First-principles data

crystal & symmetry & theory & remark & result \\
\hline
Sn$_{3}$SiC$_{2}$ & No. 156 & rVV10 & - & unit cell volume 118.5 Å³; number of formula units Z 1 \\
Sb2Se2Te & R3m & PBE+D3 & - & cell volume (hexagonal axes) 431.8 Å³; number of atoms in the cell 15 \\
MgZr2N & R3m & PET-OMat-S (machine-learned potential) & - & unit-cell volume (hexagonal axes) 218.8 Å³; number of formula units Z 3 \\
LiZnAsO$_{4}$ & No. 146 & r²SCAN & - & volume of the conventional unit cell (hexagonal axes, 126 atoms) 1609 Å³ \\
Hg2CdTe3 & C2 & GGA-PBEsol & - & unit cell volume (12 atoms) 361.1 Å³ \\
chalcopyrite CdSiAs2 & I-42d & HSE & - & unit cell volume 383.7 Å³; number of atoms in the cell 16 \\
Y$_{3}$Zr$_{2}$Sb$_{3}$ & No. 193 & r²SCAN+rVV10 & - & volume of the conventional unit cell 400.2 Å³; number of atoms in the cell 16 \\
V3PdN & Pm-3m & LDA & - & cell volume 57.53 Å³; number of atoms in the cell 5 \\
siderite (ferrous carbonate) & No. 167 & MS2 & - & unit cell volume (hexagonal axes) 249.3 Å³; number of atoms in the cell 30 \\
tungsten trisulphide & No. 191 & PBE+D3(BJ) & - & volume of the unit cell 328.8 Å³; number of atoms in the cell 12; volume per atom 27.40 Å³ \\
Li2RbSeCl & No. 107 & SCAN+rVV10 & doubtful: the cell isn't fully relaxed & unit cell volume (10 atoms) 233.7 Å³; volume per atom 23.37 Å³ \\
Y$_{2}$ScInN$_{4}$ & No. 12 & LDA & - & cell volume V 204.2 Å³; number of formula units Z 2 \\
ZnRb2GeS4 & No. 121 & rSCAN & - & unit cell volume 403.0 Å³; number of formula units Z 2 \\
Au$_{3}$AsS$_{3}$ & No. 161 & r²SCAN+rVV10 & - & volume of the conventional unit cell (hexagonal axes) 897.1 Å³; number of formula units Z 6 \\
Bi$_{3}$SbS$_{3}$ & No. 11 & HSE & - & unit cell volume (14 atoms) 440.5 Å³ \\
EuPtAl2 & R-3m & r²SCAN & - & unit cell volume (hexagonal axes) 260.4 Å³; number of formula units Z 3 \\
ZrWN$_{2}$ & No. 123 & GGA-PBEsol & - & cell volume V 43.03 Å³; number of formula units Z 1; volume per atom 10.76 Å³ \\
B2 MgSc & Pm-3m & MACE-MPA-0 (machine-learned potential) & - & cell volume 46.42 Å³; number of atoms in the cell 2; volume per atom 23.21 Å³ \\
MnAu$_{4}$ & No. 87 & r²SCAN & - & unit cell volume (Z = 2) 170.4 Å³ \\
CaFe$_{2}$Co$_{2}$B$_{4}$ & No. 81 & r²SCAN & - & cell volume (18 atoms) 184.7 Å³; volume per atom 10.26 Å³ \\
thorium nitride iodide & No. 166 & HSE06+D3 & - & unit cell volume (hexagonal axes, 18 atoms) 450.7 Å³ \\
MnFeSb$_{2}$O$_{6}$ & No. 8 & GGA-PBE & - & cell volume V 271.6 Å³; number of atoms in the cell 20 \\
Zr$_{4}$Au$_{4}$AlGa$_{3}$ & No. 215 & r²SCAN & - & cell volume (12 atoms) 246.7 Å³ \\
Cs5ThSe4 & C2/m & r²SCAN+rVV10 & - & cell volume 926.8 Å³; number of formula units Z 2 \\
MgZrPdGa & No. 216 & OFR2 & - & unit-cell volume (16 atoms) 276.0 Å³; volume per atom 17.25 Å³ \\
Ba$_{2}$La$_{2}$Mg$_{2}$TiWO$_{12}$ & No. 164 & r²SCAN & - & unit cell volume (60 atoms) 758.4 Å³ \\
Co$_{6}$HfGe$_{4}$ & No. 187 & PET-OMat-S (machine-learned potential) & - & cell volume V 142.8 Å³; number of formula units Z 1; volume per atom 12.98 Å³ \\
Ba$_{4}$GeBr$_{3}$ & No. 13 & r²SCAN+rVV10 & - & volume of the conventional unit cell 599.8 Å³; number of formula units Z 2; volume per atom 37.49 Å³ \\
barytocalcite barium calcium carbonate & - & r²SCAN & - & cell volume (20 atoms) 266.8 Å³ \\
SrAcMnFeO$_{6}$ & No. 129 & r²SCAN+U & - & volume of the conventional unit cell (Z = 2) 238.4 Å³; volume per atom 11.92 Å³ \\
CdSnCl6 & R-3 & MS0 & - & volume of the conventional unit cell (hexagonal axes) 610.5 Å³; number of formula units Z 3 \\
LiGaAs2O7 & C2 & HSE & - & unit cell volume 249.5 Å³; number of atoms in the cell 22 \\